DFT results

[r²SCAN] Y6Cu5Zn in Cmmm: energy above hull = 19 meV/atom, cohesive energy = 4.05 eV/atom, states at Fermi level = 0.52 per eV per atom, unenhanced Sommerfeld coefficient = 14.8 mJ/(mol K²), density = 6.02 g/cm³